Computed values

## Ba1 Lu2 S4 (P2/m)
DFT (r2SCAN) results
unit cell volume (Z = 1): 194.0 Å³

## Cr$_{2}$O$_{4}$(OH)·H$_{2}$O (P1)
DFT (r2SCAN) results
unit cell volume: 116.2 Å³
number of formula units Z: 1

## Ca1 K2 O4 Ti1 (Pbcm)
r2SCAN+rVV10 results
unit-cell volume (32 atoms): 438.1 Å³

## Hf2 Se7 Te1 Zr2 (Pm)
r2SCAN+D3(BJ) results
cell volume: 314.3 Å³
number of formula units Z: 1
volume per atom: 26.19 Å³

## Hf1 N6 Nb2 Ti3 (P312)
hybrid DFT (HSE06) results
conventional cell volume: 125.2 Å³
number of formula units Z: 1

## Al1 Ti3 (P6$_{3}$/mmc)
DFT-PBEsol results
unit cell volume: 129.1 Å³
number of atoms in the cell: 8
volume per atom: 16.14 Å³

## As (Cmce)
DFT (LDA) results
unit-cell volume (8 atoms): 171.5 Å³
volume per atom: 21.43 Å³

## In2Al3As3P2 (R3m)
DFT-PBEsol results
unit cell volume (hexagonal axes): 714.6 Å³
number of atoms in the cell: 30

## TaNb5C3Te6 (Cm)
rVV10 results
unit-cell volume (Z = 2): 623.4 Å³

## Cd1 Cu3 O4 (Pm-3m)
PET-OMat-S (machine-learned potential) results
cell volume V: 86.49 Å³
number of formula units Z: 1

## layered LiNiO2 (R-3m)
SevenNet-0 (machine-learned potential) results
volume of the conventional unit cell (hexagonal axes, 12 atoms): 104.7 Å³

## O8 Pd4 Sr1 (R-3m)
hybrid DFT (HSE06) results
conventional cell volume (hexagonal axes): 587.4 Å³
number of formula units Z: 3

## Nb2WSiGe (Pmc21)
DFT (LDA) results
volume of the unit cell (Z = 2): 153.8 Å³

## Au1 Ca2 Pd1 (Fm-3m)
DFT (r2SCAN) results
cell volume: 360.4 Å³
number of atoms in the cell: 16

## BaMgGe (Pnma)
DFT (r2SCAN) results
volume of the unit cell: 340.5 Å³
number of atoms in the cell: 12

## ordered In$_{0.5}$Al$_{0.5}$Au (P4/mmm)
DFT-PBEsol results
unit cell volume (4 atoms): 72.79 Å³